DFT-HSE06 run on Zr2Mo2CrC5 (R3m), +2% uniaxial strain along [0001], other dimensions held finished: net moment = 0.21 μB per atom
r2SCAN+rVV10 run on InGa2AlO6 (C2/c) finished: net moment = 0.00 μB per atom